monoclinic Na12Mg2In8Ge2Se5S19 [Pm, #6] was studied in r²SCAN, where its volume of the conventional unit cell equals 1009 Å³ and its number of formula units Z equals 1.

triclinic CsLiGa2Te2S2 [P-1, #2] was studied in r²SCAN+rVV10, where its unit-cell volume equals 467.8 Å³ and its number of formula units Z equals 2.

Within PET-OMAD-S (machine-learned potential), GeSi6C7 [I-4m2] is found to have a unit cell volume (28 atoms) of 295.6 Å³ and a volume per atom of 10.56 Å³.

MgTe2 [I4/mcm] was studied in LDA, where its unit cell volume equals 311.2 Å³, its number of atoms in the cell equals 12 and its volume per atom equals 25.94 Å³.